Simulation summary

AgBiOSe in P4/nmm
functional: GGA-PBEsol
Debye temperature (elastic): 252.3 K

BaCdOPo in P63mc
functional: r²SCAN+rVV10
electron DOS effective mass: 0.15 m₀
effective DOS Nc (T = 300 K): 1.4e+18 per cm³
energy separation to the next conduction band: 0.67 eV
mh*: 0.70 m₀
DOS effective mass m*_DOS (holes): 1.6 m₀
valence-band effective DOS at 300 K: 4.9e+19 per cm³

Au2Sb in C2/m
functional: r²SCAN
EFG Vzz (Sb): -4.68 ×10²¹ V/m²
asymmetry parameter of the electric field gradient at Sb: 0.13
Sb NQCC (absolute value): 61.4 MHz
highest-frequency Sb NQR line: 18.4 MHz

Al4Ni2Sc in Pnma
functional: r²SCAN
Sc 3d PDOS at EF (states/eV/Sc atom): 0.69
Ni 3d PDOS at EF (states/eV/Ni atom): 0.30
Al 3p PDOS at EF (states/eV/Al atom): 0.26